Calculated properties

[r2SCAN+rVV10] F₄H₂O₃Te₂ [Fdd2, #43]: energy above hull = 0.0 meV/atom, cohesive energy = 3.64 eV/atom, density = 4.53 g/cm³, formation energy with spin-orbit coupling = -1.651 eV/atom